First-principles data

We ran PET-OMat-S (machine-learned potential) on LaSc2N3 (P-3m1) and found that its unit cell volume is 82.04 Å³ and its number of atoms in the cell is 6.
We ran PET-OMat-S (machine-learned potential) on V2FeCo3 (C2) and found that its unit cell volume is 138.0 Å³ and its number of formula units Z is 2.
When cubic Laves phase LuAl2 (Fd-3m) is calculated with r2SCAN, the unit cell volume (24 atoms) is 457.0 Å³ and the volume per atom is 19.04 Å³.
When Na4AgCl5 (R-3m) is calculated with r2SCAN, the unit cell volume (hexagonal axes) is 657.5 Å³ and the number of formula units Z is 3.
When Gd3Bi2O8 (Cm) is calculated with r2SCAN, the unit cell volume (Z = 2) is 405.3 Å³ and the volume per atom is 15.59 Å³.
We ran PET-OMat-S (machine-learned potential) on zinc silicon nitride (R3m) and found that its unit cell volume (hexagonal axes) is 129.1 Å³ and its number of formula units Z is 3.
When Na3InN2 (Ia-3) is calculated with SCAN, the unit cell volume is 1393 Å³ and the number of atoms in the cell is 96.
We ran LAK on L12 TiPd3 (Pm-3m) and found that its unit cell volume (Z = 1) is 62.88 Å³.